compound & space group & case & theory & remark & formation energy per atom [eV per atom] & experiment \\
\hline
Na2 Sn1 Te4 Zr1 & P2/m & - & HSE06 & - & -0.88 & - \\
ordered Cd$_{0.2}$Zn$_{0.8}$O & R3m & - & LDA & doubtful: it includes the strain energy of another functional's geometry & -1.58 & - \\
Ag3 La6 N2 & I4/mmm & - & r²SCAN & - & -0.64 & - \\
Li2 Mg1 Si1 & P$\bar{4}$3m & - & r²SCAN & - & -0.27 & - \\
Ba2AgAuIn & Pmmn & 2 + 2 superlattice & PET-MAD-S 1.6 (machine-learned potential) & - & -0.57 & - \\
Nb$_{3}$Se$_{3}$S & P6$_{3}$/m & substitutionally disordered alloy & r²SCAN & - & -1.09 & - \\
Hf1 Ir1 Si1 & P$\bar{6}$2m & - & r²SCAN & - & -1.15 & - \\
In1 La1 Mn1 Te3 & Pnma & - & r²SCAN+rVV10 & - & -1.00 & - \\
Bi2Ge2O7 & C2/m & - & r²SCAN & - & -1.62 & - \\
Li2 S1 & P6$_{3}$/mmc & - & r²SCAN+D4 & - & -1.33 & Li2 S1 (Fm-3m): formation enthalpy -441.4 kJ/mol, or -1.525 eV/atom (298.15 K) \\
Au1 Ba1 Sr2 & R3m & - & r²SCAN & - & -0.43 & - \\
Ag1 Au1 Br2 & C2/m & - & r²SCAN+rVV10 & - & -0.23 & - \\
Cl1 O12 P3 Pb5 & P6$_{3}$/m & - & PBE+D3 & - & -1.92 & - \\
ordered Sn$_{0.875}$Ge$_{0.125}$Se$_{2}$ & R$\bar{3}$m & - & r²SCAN & - & -0.38 & - \\
Au1 I1 & P4$_{2}$/ncm & - & rVV10 & - & -0.02 & formation enthalpy 0.2 kcal/mol (298 K) \\
Hf2 N6 Nb1 Sc3 & C2/m & - & BEEF-vdW & doubtful: it includes the strain energy of another functional's geometry & -1.73 & - \\